First-principles data

r²SCAN gives SrGe(BO₃)₂ (space group R3̄) a magnetic moment of 0.00 μB per formula unit.
GGA-PBEsol predicts that LiZrTiTaC₂S₂ (space group R3m) has a magnetic moment of 0.00 μB/formula unit.